First-principles data

[r2SCAN+rVV10] a-Ge23Sb11Se42S24 (at.%) (remark: a learned potential made the glass): S_vib(300 K) = 4.56 k_B per atom, zero point energy EZP = 31.7 meV/atom